At the r2SCAN+rVV10 level, RbLa2CuSe4 (space group Cmcm) shows an energy above the convex hull of 0.0 meV per atom, an energy of cohesion of 4.85 eV per atom and a volumetric mass density of 5.31 g/cm3.

According to DFT (r2SCAN), TiTaNb2 intermetallic (space group P4/mmm, tetragonal) has a titanium 3d density of states at the Fermi energy per eV per titanium atom of 1.85, a tantalum 5d density of states at the Fermi energy per eV per tantalum atom of 0.99 and a niobium 4d density of states at the Fermi energy per eV per niobium atom of 1.32.

According to r2SCAN+rVV10, Ba2GeN (space group Pnma) has a magnetic moment at the N site of 0.07 μB.

At the DFT (r2SCAN) level, Ru2ZnSn (space group Fm-3m) shows a number of electrons in occupied 5p states per Sn atom of 2.7 and an occupied Sn 5p band center relative to the Fermi level of -3.98 eV.

According to SevenNet-0 (machine-learned potential), the palladium ruthenium fluoride PdRuF6 (space group R-3, rhombohedral) (+0.5% equibiaxial strain in (0001)) has a softest optical mode frequency at q = 0 (negative if unstable) of 108.0 cm^-1.

According to DFT (r2SCAN), the scandium rhodium antimonide ScRhSb2 (space group P-3m1, trigonal) has a ħω_p of 3.26 eV, a square root of the mean-square Fermi velocity of 4.72 ×10⁵ m/s, a ρλ of 25.4 ×10⁻¹⁶ Ω m², a minimum plasma energy ħω_p of 3.24 eV, a maximum plasma frequency of 3.28 eV and a best-axis ρλ of 23.3 ×10⁻¹⁶ Ω m².

According to r2SCAN+rVV10 with HSE06 band edges, the copper self-interstitial in chalcopyrite copper gallium telluride (optimal growth conditions for forming the defect) has a defect formation enthalpy with the Fermi energy at midgap of 1.52 eV.

According to DFT (r2SCAN), the platinum indium germanide Pt6InGe (space group P4/mmm, tetragonal) has a distance between the nearest platinum and germanium atoms of 2.76 Å, a NN Pt–Pt separation of 2.76 Å and a distance between the nearest platinum and indium atoms of 2.81 Å.

At the r2SCAN+rVV10 level, amorphous Si27Ge13Te60 (remark: a learned potential made the glass) shows a gravimetric density of 4.564 g/cm3, a Young's modulus of 19.758 GPa, an average CN of 2.797, an average nearest-neighbor bond length of 2.573 Å and a formation energy relative to the pure elements of 0.034 eV per atom.

At the PBEsol+DMFT level, the calcium niobium nitride Ca3NbN3 (space group Cmcm, orthorhombic) shows a long-time d-shell moment in the paramagnet (maximum over sites) of 0.000 μB and a max. d-shell μ_inst of 1.544 μB.

According to DFT-PBEsol, Ba2AlTaO6 (barium aluminum tantalate) (space group Fm-3m, cubic) (2 GPa) has a softest optical mode frequency at q = 0 (negative if unstable) of 137.8 cm^-1, an orientationally averaged electronic relative permittivity εr,∞ of 4.722, an isotropically averaged refractive index n(λ → ∞) of 2.173 and a birefringence n∥ − n⊥ relative to the optic axis of 0.000.

At the DFT (r2SCAN) level, the lanthanum yttrium magnesium nitride LaY2MgN (space group P4/mmm, tetragonal) shows a real relative permittivity (n² − k²) at 633 nm of 4.3 and an ε2 at 633 nm of 18.

At the DFT (r2SCAN) level, ScRuSbO6 (space group P4_2nm, tetragonal) (at a temperature of 300 K) shows a 50% quantile of the κL-weighted phonon frequency distribution of 84 cm^-1 and a 90% quantile of the κL-weighted phonon frequency distribution of 207 cm^-1.

At the DFT (r2SCAN) level, the (10-14) Ni2Fe3Sn(PO4)6 surface (space group R3, rhombohedral) (terminated by 2 O, with Fe2O2 beneath and, on the other side, terminated by 2 O, with FeSnO2 beneath) shows an avg. surface energy γs of 0.61 J m⁻² and a half the trace of the mean surface stress tensor (tensile positive) of 1.4 N/m.

According to r2SCAN shifted to the HSE06 gap, Nb2O2(Se2O5)(SeO3)2 (space group Pc, monoclinic) has a n∞ of 2.04, an optical dielectric constant of 4.17, a real refractive index (589 nm) of 2.11, a long-wavelength refractive-index anisotropy of 0.093, a double refraction for 589 nm light of 0.107 and a constringence of 23.

At the DFT (r2SCAN) level, perovskite-type rubidium niobate (space group Amm2, orthorhombic) shows a compression modulus of 94 GPa.

At the r2SCAN+rVV10 level, C12H12I2N2Zn (space group C2/c, monoclinic) shows an energy separation between the two highest valence bands of 0.00 eV.

According to r2SCAN+rVV10, a Ti(10-11) contact to ML GeS (remark: the sheet didn't stay whole) has an unrelaxed work of separation W_sep of 5.49 J m⁻², a WF of the contact of 4.32 eV and a vacuum level shift on adding the 2D layer of 0.156 eV.

According to DFT (r2SCAN), Nb2F5 (space group Im-3m) has a high-frequency edge of the phonon DOS of 615 cm^-1, an average phonon frequency of 298 cm^-1, a ΘD from the first moment of the phonon DOS of 571 K, a largest frequency gap in the phonon band structure of 49 cm^-1, a phonon zero-point energy EZP of 55.4 meV per atom and a mass-specific isochoric heat capacity at 298 K of 0.513 J g⁻¹ K⁻¹.

According to DFT (r2SCAN), PtSbS (space group P2_13, cubic) has a mean linear expansion coefficient α at 1000 K of 9.5 ×10⁻⁶ K⁻¹ and a mean linear expansion coefficient α at 1300 K of 9.6 ×10⁻⁶ K⁻¹.

According to TPSSh, NiV2O6 (nickel metavanadate) (space group C2/m, monoclinic) has a total magnetic moment per atom of 0.22 μ_B/atom.

At the DFT (r2SCAN) level, YSi2NbO8 (space group I-4, tetragonal) shows a softest optical mode frequency at q = 0 (negative if unstable) of 178.6 cm^-1, an average lattice thermal conductivity at 300 K of 10.49 W m-1 K-1, a lattice thermal conductivity perpendicular to the c axis at 300 K of 12.16 W m-1 K-1, a lattice thermal conductivity κL along c at 300 K of 7.164 W m-1 K-1 and a mean phonon thermal conductivity κph at 300 K, excluding phonon-isotope scattering of 10.51 W m-1 K-1.

At the r2SCAN with HSE06 band edges level, nitrogen on the oxygen site in α-aluminium arsenate (Wyck. 6c, x/a = 0.12, y/b = 0.71, z/c = 0.79) shows a (+1/0) thermodynamic transition level above the valence band edge of 1.45 eV, a (+1/0) thermodynamic transition level below the conduction band edge of 4.83 eV, a (0/-1) thermodynamic transition level above the valence band edge of 3.67 eV and a (0/-1) thermodynamic transition level below the conduction band edge of 2.61 eV.

According to r2SCAN+rVV10, Ta(110) on Ba3In2O6(001) (remark: this method failed a lab check: work of separation) has a separation work of 1.82 J m⁻².

According to DFT (r2SCAN), the titanium vanadium nitride TiVN2 (space group P4/mmm, tetragonal) (at a temperature of 300 K) has a 50% quantile of the κL-weighted phonon frequency distribution of 133 cm^-1 and a 90% quantile of the κL-weighted phonon frequency distribution of 222 cm^-1.

According to DFT (r2SCAN), La2MgZn3 intermetallic (space group P-3m1, trigonal) (remark: metallic, and in good metals electrons carry most of the heat) has a K/G of 2.11, a longitudinal sound velocity vL of 3.76 km s⁻¹, a transverse speed of sound of 2.02 km s⁻¹, a Debye-averaged speed of sound of 2.26 km s⁻¹, a Debye temp. of 234 K and a minimum phonon thermal conductivity of 0.53 W m-1 K-1.

At the SevenNet-l3i5 (machine-learned potential) level, the zirconium titanium oxide Zr3TiO8 (space group P-43m, cubic) (+0.8% equibiaxial strain in (001)) shows a strain energy Es of 1.564 meV per atom and an average of the two in-plane principal stresses (tension taken as positive) of 2.751 GPa.

At the DFT (r2SCAN) level, the calcium iridium silicide CaIr2Si2 (space group I4/mmm, tetragonal) (remark: metallic, and in good metals electrons carry most of the heat) shows an electronic thermal conductivity κe at 300 K estimated using the Wiedemann-Franz law of 65 W m-1 K-1, a K/G of 1.51, a longitudinal sound velocity vL of 5.47 km s⁻¹, a transverse speed of sound of 3.24 km s⁻¹, a Debye-averaged speed of sound of 3.59 km s⁻¹, a Debye temp. of 418 K and a minimum phonon thermal conductivity of 1.0 W m-1 K-1.

At the r2SCAN+rVV10 with HSE06 band edges level, lithium on the cadmium site in hexagonal caesium cadmium bromide (remark: further charges may be stable) shows a zero-phonon line for electron capture in charge state 0 of 2.91 eV, a dFC (electron capture, initial charge state 0) of 1.43 eV, a mean phonon energy of the q → q − 1 electron-capture transition with q = 0 of 18 meV, a lower limit on the Huang–Rhys factor for electron capture by a center of charge 0 of 81.1, a classical barrier for nonradiative electron capture in the 0 charge state of 0.38 eV and a luminescence peak if a centre of charge 0 captures an electron radiatively of 1.48 eV.

According to r2SCAN+rVV10, C14H9O10S2Yb (space group P-1, triclinic) has a separation of the two highest valence bands in the VBM spin channel of 0.01 eV.

At the DFT (r2SCAN) level, tetragonal dimolybdenum nitride shows a compression modulus of 319 GPa. When Mo2N (phase not stated) is measured, the bulk modulus is 301 GPa.

According to DFT (r2SCAN), the sodium scandium vanadium selenide Na4Sc3VSe8 (space group R-3m, rhombohedral) has a mn* parallel to the (001) plane of 2.5 mₑ and an electron effective mass along c of 44 mₑ.